First-principles data

Task: estimate the DFT-r2SCAN result for Ni<sub>9</sub>Pa<sub>2</sub>P in Pmmm, orthorhombic.
Answer: cell volume V (Z = 1) 156.2 Å³

Task: estimate the r2SCAN+rVV10 result for LiBiSe2 in R-3m.
Answer: cell volume V (hexagonal axes, 12 atoms) 286.2 Å³

Q: What does DFT-r2SCAN give for Ga<sub>5</sub>BN<sub>4</sub>As<sub>2</sub> in P3m1, trigonal?
A: The cell volume V is 161.9 Å³ and the number of formula units Z is 1.

Q: What does DFT-PBEsol give for PbCsSb in Cmc2<sub>1</sub>, orthorhombic?
A: The cell volume V is 501.7 Å³ and the number of atoms in the cell is 12.

Q: What does BEEF-vdW give for LaAgGa2Al in I-4m2?
A: The cell volume V is 211.3 Å³, the number of atoms in the cell is 10 and the volume per atom is 21.13 Å³.

Task: estimate the DFT-r2SCAN result for LaSrSi<sub>4</sub> in I-4m2, tetragonal.
Answer: cell volume V (12 atoms) 268.6 Å³ and volume per atom 22.38 Å³

Q: What does SevenNet-0 (machine-learned potential) give for In<sub>2</sub>Ni<sub>5</sub>Co in I4/mmm, tetragonal?
A: The cell volume V (16 atoms) is 209.1 Å³ and the volume per atom is 13.07 Å³.

Task: estimate the DFT-PBEsol result for Cu2ZnGeS4 in Ama2.
Answer: cell volume V (Z = 4) 582.7 Å³

Task: estimate the rVV10 result for HgF in I4/mmm, tetragonal.
Answer: cell volume V (8 atoms) 152.0 Å³

Task: estimate the PET-OMat-S (machine-learned potential) result for ilmenite-type MgGeO<sub>3</sub>.
Answer: cell volume V (hexagonal axes) 303.1 Å³, number of formula units Z 6 and volume per atom 10.10 Å³

Q: What does DFT-r2SCAN give for Sc<sub>8</sub>N<sub>5</sub> in R-3m, rhombohedral?
A: The cell volume V (hexagonal axes, 39 atoms) is 567.5 Å³.

Task: estimate the PET-MAD-S 1.6 (machine-learned potential) result for Ag<sub>2</sub>Li<sub>4</sub>NaKI<sub>8</sub> in Cm, monoclinic.
Answer: cell volume V 1185 Å³, number of formula units Z 2 and volume per atom 37.02 Å³

Q: What does r2SCAN+rVV10 give for 6H-PbI<sub>2</sub>?
A: The cell volume V (Z = 3) is 381.4 Å³ and the volume per atom is 42.38 Å³.

Task: estimate the DFT-r2SCAN result for Nb<sub>3</sub>TiC<sub>2</sub>N<sub>2</sub> in P-6m2, hexagonal.
Answer: cell volume V (8 atoms) 85.26 Å³ and volume per atom 10.66 Å³

Task: estimate the DFT-r2SCAN result for La3Si2 in P4/mbm.
Answer: cell volume V (10 atoms) 282.8 Å³

Q: What does DFT-PBEsol give for PtBaSb<sub>2</sub> in P2/m, monoclinic?
A: The cell volume V is 112.6 Å³, the number of formula units Z is 1 and the volume per atom is 28.14 Å³.

Q: What does SevenNet-0 (machine-learned potential) give for Al<sub>2</sub>LuLaO<sub>6</sub> in Pmma, orthorhombic?
A: The cell volume V (Z = 2) is 212.8 Å³.

Task: estimate the GFN1-xTB (tight binding) result for ordered InP<sub>0.75</sub>As<sub>0.25</sub> in I2<sub>1</sub>2<sub>1</sub>2<sub>1</sub>, orthorhombic.
Answer: cell volume V (32 atoms) 861.8 Å³ and volume per atom 26.93 Å³

Task: estimate the DFT-r2SCAN result for WNb<sub>3</sub>B<sub>4</sub> in Amm2, orthorhombic.
Answer: cell volume V (Z = 2) 177.6 Å³ and volume per atom 11.10 Å³

Q: What does DFT-r2SCAN give for Al<sub>3</sub>Cu<sub>2</sub>IrZr<sub>2</sub>Hf in Amm2, orthorhombic?
A: The cell volume V (18 atoms) is 301.0 Å³.

Task: estimate the MACE-MPA-0 (machine-learned potential) result for SnCd<sub>2</sub>GeO<sub>6</sub> in R3, rhombohedral.
Answer: cell volume V (hexagonal axes) 352.9 Å³ and number of atoms in the cell 30

Q: What does GFN1-xTB (tight binding) give for ordered Ga<sub>0.5</sub>Al<sub>0.5</sub>P in R3m, rhombohedral?
A: The cell volume V (hexagonal axes, 12 atoms) is 262.9 Å³.

Task: estimate the DFT-PBE result for Li2GaAlGe2 in R3m.
Answer: cell volume V (hexagonal axes) 330.9 Å³ and number of atoms in the cell 18

Q: What does DFT-PBE give for Pb<sub>2</sub>SeTe in Imma, orthorhombic?
A: The cell volume V is 1043 Å³, the number of formula units Z is 8 and the volume per atom is 32.59 Å³.

Task: estimate the PW91 result for TiZrO4 in R-3m.
Answer: cell volume V (hexagonal axes) 186.1 Å³ and number of formula units Z 3

Task: estimate the r2SCAN+rVV10 result for Ta5Mo3AsSe15 in Cm.
Answer: cell volume V 1032 Å³ and number of formula units Z 2

Task: estimate the DFT (LDA) result for CO<sub>2</sub> in Pnma, orthorhombic.
Answer: cell volume V (Z = 4) 149.3 Å³ and volume per atom 12.44 Å³

Task: estimate the DFT-r2SCAN result for FeAs<sub>4</sub> in C2/m, monoclinic.
Answer: cell volume V 181.0 Å³ and number of formula units Z 2

Q: What does MACE-MPA-0 (machine-learned potential) give for AgCoY<sub>2</sub> in P4/mmm, tetragonal?
A: The cell volume V is 87.15 Å³ and the number of atoms in the cell is 4.

Q: What does HSE12s give for GaSr<sub>3</sub> in P4/mmm, tetragonal?
A: The cell volume V is 170.7 Å³ and the number of formula units Z is 1.

Task: estimate the DFT-PBEsol result for Ni<sub>2</sub>PtFe in P4/mmm, tetragonal.
Answer: cell volume V (Z = 1) 47.83 Å³ and volume per atom 11.96 Å³

Q: What does DFT-r2SCAN give for TiCuAg in P6/mmm?
A: The cell volume V is 181.2 Å³, the number of atoms in the cell is 12 and the volume per atom is 15.10 Å³.